First-principles data

crystal; space group; method; result
TiHfAs; P-62m; PBEsol; conventional cell volume (9 atoms) 152.0 Å³
Cd2Sn2SeTe3; R-3m; r2SCAN; "conventional cell volume (hexagonal axes) 690.6 Å³; number of formula units Z 3"
Ba3InAs3; Pnma; r²SCAN+rVV10; "conventional cell volume 931.8 Å³; number of formula units Z 4; volume per atom 33.28 Å³"
Tl4CsF5; P4/n; PBE; conventional cell volume (Z = 2) 516.2 Å³
Ru3Fe; Pmmn; r2SCAN; conventional cell volume (Z = 2) 104.9 Å³
SrScAs; P4/nmm; vdW-DF3-opt2; conventional cell volume (6 atoms) 166.8 Å³
C15H16N4O4; C222_1; r²SCAN+rVV10; "conventional cell volume 1413 Å³; number of atoms in the cell 156; volume per atom 9.060 Å³"
Ir2Ti; Cmmm; LDA; "conventional cell volume 169.6 Å³; number of formula units Z 4; volume per atom 14.13 Å³"
Ag4SO; P-43m; r²SCAN+D3(BJ)-ATM; conventional cell volume (6 atoms) 127.8 Å³
Pt4SrRb; Cmmm; LDA; "conventional cell volume 259.4 Å³; number of formula units Z 2"
CdS; P6_3mc; r2SCAN; "conventional cell volume 203.2 Å³; number of atoms in the cell 8"
SnPr4Te3; I4/mmm; r2SCAN; "conventional cell volume 532.6 Å³; number of formula units Z 2"
BaSrF4; P-6; r2SCAN; "conventional cell volume 288.4 Å³; number of formula units Z 3; volume per atom 16.02 Å³"
2H-AlP; -; CHGNet 0.3.0 (machine-learned potential); conventional cell volume (Z = 2) 83.63 Å³
Ag2Au7Sn3; P3m1; MACE-MPA-0 (machine-learned potential); conventional cell volume (Z = 1) 237.2 Å³
rock salt MgO; -; PBE; "conventional cell volume (8 atoms) 76.48 Å³; volume per atom 9.560 Å³"